Calculated properties

With r2SCAN+rVV10, we obtain for ZnGeBr₂F₂ (C2) a unit cell volume (12 atoms) of 289.4 Å³.